{"formula": "Mo2ZnC", "sg": "R-3m", "xc": "SevenNet-0 (machine-learned potential)", "ΔE_f [eV atom⁻¹]": -0.09}